DFT results

a learned potential, harmonic, at constant volume, without any electrons' part, on a structure that the potential relaxed and DFT didn't gives MgTe in P6<sub>4</sub>22 a harmonic heat capacity at 298 K by a learned potential of 47.0 J/(mol K). PET-MAD, harmonic, at constant volume, on a structure that the potential relaxed and DFT didn't predicts that Y<sub>2</sub>Ca<sub>2</sub>O<sub>5</sub> in R-3m has a harmonic heat capacity at 298 K by a learned potential of 186.3 J/(mol K). PET-OMat, harmonic, at constant volume, on a structure that the potential relaxed and DFT didn't predicts that FeK<sub>4</sub>Te<sub>3</sub> in P2<sub>1</sub>/m has a harmonic heat capacity at 298 K by a learned potential of 195.2 J/(mol K). PET-MAD, harmonic, at constant volume, on a structure that the potential relaxed and DFT didn't gives La5Ni2As in P21/c a harmonic heat capacity at 298 K by a learned potential of 196.0 J/(mol K). a learned potential, harmonic, at constant volume, on a structure that the potential relaxed and DFT didn't gives Pb<sub>2</sub>AuRb in Cmcm (element: Au) a harmonic heat capacity at 298 K by a learned potential of 98.8 J/(mol K). a learned potential, harmonic, at constant volume, on a structure that the potential relaxed and DFT didn't gives KMnVO4 in R-3 a harmonic heat capacity at 298 K by a learned potential of 135.8 J/(mol K). a learned potential, harmonic, at constant volume, without any electrons' part, on a structure that the potential relaxed and DFT didn't gives Ti<sub>6</sub>ZrAlGdBa<sub>7</sub>O<sub>24</sub> in R3m (element: Gd) a harmonic heat capacity at 298 K by a learned potential of 792 J/(mol K). a learned potential, harmonic, at constant volume, without any electrons' part, on a structure that the potential relaxed and DFT didn't gives RhV<sub>7</sub> in Im-3m a harmonic heat capacity at 298 K by a learned potential of 181.6 J/(mol K).